First-principles data

SrCaPdSi3 (Fmmm); r2SCAN; CIE L*: 68; CIE 1976 a* coordinate: 3; CIELAB b* (+ yellow, − blue): 1; CIELAB chroma: 3
B2 CoFe (Pm-3m), +2.4% biaxial strain in the (110) plane; r2SCAN-L; average DOS within approximately ±0.2 eV of the Fermi level: 0.644 states/eV per atom; mean Fermi velocity ⟨v_F⟩: 4.254 10⁵ m/s; DOS spin polarization near E_F: -55.64 %; max. atomic spin moment m_s: 2.892 Bohr magnetons; ΔE vs. the undeformed cell: 12.28 meV per atom; average in-plane stress (tensile positive): 7.963 GPa [observed: unstrained Fe0.5Co0.5 (B2, Pm-3m): ordered moment 3 μB (for Fe, ordered alloy, approximate value, polarised neutron diffraction)]
LiMgPO4 (Pnma), n-type carriers; r2SCAN + SOC; Seebeck coefficient S at T = 600 K and doping concentration 1e+18 cm⁻³: -498 uV/K; Seebeck coefficient S at T = 600 K and doping concentration 1e+19 cm⁻³: -302 uV/K; Seebeck coefficient S at T = 600 K and doping concentration 1e+20 cm⁻³: -127 uV/K
CsC2N7O6 (P-1); r2SCAN; m_h* (5° from b): 15 mₑ; effective hole mass along a direction 7° from the a axis: 27 mₑ
zinc-blende InP (F-43m), Be on In's site next to Cd on In's site; HSE06 (remark: shallow levels aren't counted); minimum stable charge: -2 e
Y2RuRh (P4/mmm); r2SCAN; electron occupation of the 4d subshell per yttrium atom: 2.0; band center ε_4d − E_F of occupied Y states: -2.06 eV; electron occupation of the 4d subshell per ruthenium atom: 7.5; band center ε_4d − E_F of occupied Ru states: -1.47 eV; electron occupation of the 4d subshell per rhodium atom: 8.4; band center ε_4d − E_F of occupied Rh states: -2.26 eV
Na3Cd2AuO6 (C2/m); HSE06; calculated electronic band gap: 2.93 eV
LaSc3N4 (P-43m), fixed YSc3N4 cell; r2SCAN; mean nearest-neighbor separation: 2.133 Å; average nearest-neighbor distance at the 4-coordinate La site: 2.327 Å
V3Pd5 (Cmmm); r2SCAN; magnetization M: 0.00 μ_B/atom
Ba2Cu(AsO4)2 (C2/m); r2SCAN; Ba rms displacement from equilibrium along a, ⟨u_a²⟩^(1/2), at 298 K: 0.092 Å; rms displacement u_rms of Ba along [010] at T = 298 K: 0.102 Å; √⟨u_c²⟩ of Ba at 298 K: 0.101 Å; Cu rms displacement from equilibrium along a, ⟨u_a²⟩^(1/2), at 298 K: 0.090 Å; rms displacement u_rms of Cu along [010] at T = 298 K: 0.077 Å; √⟨u_c²⟩ of Cu at 298 K: 0.104 Å
In5GaAs6 (P3m1), neutral indium vacancy (V_In) (site 1 of 5), 36-atom supercell, referenced to the pure elements; r2SCAN+D3(BJ)-ATM (remark: doubtful); defect formation enthalpy ΔH_f: 3.71 eV
α-Al; r2SCAN; unscreened plasma energy of the conduction electrons: 12.37 eV; lowest plasmon frequency: 16.10 eV; localized surface plasmon resonance quality factor −ε_1/ε_2 at 633 nm: 1.2; solar energy absorption of an opaque layer: 11 %; visible light transmittance of a 10 nm film: 6 %; avg. Im ε_inter for λ from 800 to 2500 nm: 37 [observed: plasma energy 15.1 eV (Drude plasma energy)]